Calculated properties

Q: What does DFT (r2SCAN) give for Zr3VFe8 (No. 160)?
A: The resistivity times mean free path along worst axis is 22.0 ×10⁻¹⁶ Ω m² and the spin polarisation of current is 47 %.